Simulation summary

1. RbKSiO3 [C2/m]: DFT (r2SCAN) bulk modulus K 40 GPa
2. TaNbMo2 [Fm-3m]: DFT (PBEsol) bulk modulus K 241 GPa
3. Y3NiIn2Al3 [P-62m, No. 189]: MACE-MPA-0 (machine-learned potential) bulk modulus K 75 GPa
4. MgHgCd2Se4 [I-42m, No. 121]: r2SCAN+rVV10 bulk modulus K 53 GPa
5. Cu2TlGaSe4 [I-4]: DFT (PBEsol) bulk modulus K 63 GPa
6. FeCo7 [P4/mmm, No. 123]: DFT (r2SCAN) bulk modulus K 207 GPa
7. HfNi2B2 [I4/mmm, No. 139]: DFT (r2SCAN) bulk modulus K 254 GPa
8. Cr2RuRh [Pmmn, No. 59]: DFT (r2SCAN) bulk modulus K 198 GPa